DFT results

| compound | symmetry | theory | result |
|---|---|---|---|
| PdO2 | No. 62 | rev-vdW-DF2 | unit cell volume (Z = 4) 132.6 Å³ |
| D022 Ga3Ta | - | GGA-PBE | unit cell volume (8 atoms) 129.2 Å³ |